Calculations on Al3Rh2 (P-3m1, No. 164) with DFT (r2SCAN) yield a unit cell volume (5 atoms) of 76.35 Å³.
Calculations on Bi2NbTa (Imm2, No. 44) with DFT-PBE yield a unit cell volume (8 atoms) of 186.0 Å³ and a volume per atom of 23.25 Å³.
Calculations on K2Li2ZrTe4 (C222) with r2SCAN+D3(BJ)-ATM yield a unit cell volume of 606.7 Å³, a number of formula units Z of 2 and a volume per atom of 33.71 Å³.
With DFT-PBEsol, we obtain for F2GaH4Lu (I4/mmm, No. 139) a unit cell volume of 234.3 Å³, a number of formula units Z of 2 and a volume per atom of 14.65 Å³.
Calculations on CO6Ti2 (C222, No. 21) with MACE-MPA-0 (machine-learned potential) yield a unit cell volume (Z = 2) of 273.4 Å³.
Calculations on GaAl4PSb4 (Imm2) with PET-MAD-S 1.6 (machine-learned potential) yield a unit cell volume of 548.6 Å³, a number of atoms in the cell of 20 and a volume per atom of 27.43 Å³.
Calculations on rock-salt LaSb (Fm-3m, No. 225) with DFT-PBEsol yield a unit cell volume (Z = 4) of 268.6 Å³.
With DFT (r2SCAN), we obtain for CuF4Pd (P21/c, No. 14) a unit cell volume of 157.1 Å³ and a number of atoms in the cell of 12.